1. SbCH3Cl2 (P21/m): r²SCAN+D4 density 2.78 g/cm³